Computed values

[r2SCAN+D3(BJ)] TaTi2Se6 (space group C2/m), -3.6% biaxial strain in the (001) plane, other dimensions held: density of states within about 0.2 eV of the Fermi level = 0.381 states/eV per atom, energy relative to the unstrained cell = 20.60 meV/atom, mean in-plane stress, positive in tension = -4.485 GPa
[optB88-vdW] monoclinic Pt3Se4 (space group C2/m, No. 12): density of states within about 0.2 eV of the Fermi level = 0.419 states/eV per atom